DFT results

C10H10Fe2O6Se2Sn (space group P-1), 57Fe Mössbauer spectrum; r²SCAN+rVV10; mean isomer shift against α-iron -0.19 mm/s